Computed values

Task: estimate the hybrid DFT (HSE06) result for Nb₆RuSn (#200).
Answer: volume of the unit cell 140.2 Å³ and number of formula units Z 1

Task: estimate the DFT (PBEsol) result for luberoite (Pt₅Se₄).
Answer: volume of the unit cell (Z = 2) 330.7 Å³

Q: What does DFT (PBE) give for Ga5AlN6 (Cm)?
A: The volume of the unit cell (Z = 2) is 277.7 Å³ and the volume per atom is 11.57 Å³.

Q: What does SevenNet-0 (machine-learned potential) give for ScZn₂ (#189) (remark: doubtful: it relaxed to a cell whose proportions differ from the given one's by over 8%)?
A: The volume of the unit cell is 156.7 Å³ and the number of atoms in the cell is 9.

Q: What does HSE06+D3 give for MoSeS (P63mc)?
A: The volume of the unit cell is 106.0 Å³ and the number of atoms in the cell is 6.

Task: estimate the r2SCAN+D3(BJ) result for AlB7P8 (Pmm2).
Answer: volume of the unit cell (Z = 1) 273.7 Å³

Task: estimate the DFT (r2SCAN) result for KHg₄As₃ (#166).
Answer: volume of the unit cell (hexagonal axes, Z = 3) 662.2 Å³

Task: estimate the DFT (r2SCAN) result for CaPtAgAl₅ (#44).
Answer: volume of the unit cell 297.6 Å³ and number of atoms in the cell 16